Q: What does r2SCAN+rVV10 give for RuB31N32 (space group Imm2)?
A: The density is 2.53 g/cm³ and the cohesive energy is 6.80 eV/atom.